Computed values

r2SCAN meta-GGA run on ZrSiC2 (P3m1), under 7.5 GPa pressure (remark: without LO-TO splitting) finished: highest phonon wavenumber at q = 0 (without LO–TO splitting) = 822 cm⁻¹
r²SCAN+rVV10 run on melt-quenched amorphous antimony-tellurium-sulfur (33 at.% Sb, 31 at.% Te and 36 at.% S) (remark: a learned potential made the glass) finished: c_v (harmonic, 100 K) = 0.197 J/(g K), c_v (harmonic, 150 K) = 0.229 J/(g K), c_v (harmonic, 200 K) = 0.246 J/(g K), c_v (harmonic, 250 K) = 0.255 J/(g K), c_v (harmonic, 300 K) = 0.260 J/(g K), c_v (harmonic, 400 K) = 0.266 J/(g K)
r2SCAN meta-GGA run on intermetallic La5YMg4 (P4/mmm) finished: number of electrons in occupied 5d states per La atom = 2.7, mean energy of the filled lanthanum 5d states measured from the Fermi level = -1.06 eV, number of electrons in occupied 4f states per La atom = 0.1, mean energy of the filled lanthanum 4f states measured from the Fermi level = -0.60 eV, number of electrons in occupied 4d states per Y atom = 1.8, mean energy of the filled yttrium 4d states measured from the Fermi level = -0.78 eV
r²SCAN+rVV10 run on cesium strontium actinium bromide (CsSrAcBr6) (P-31c) finished: cell volume per atom = 44.3 Å3/atom